Computed values

Formula	Space group	Theory	Cell volume V (Z = 2) [Å³]	Volume per atom [Å³]
Ni5AuSn2	No. 38	GGA-PBEsol	214.7	13.42
Sn2Ge5C	No. 6	GFN1-xTB (tight binding)	366.1	22.88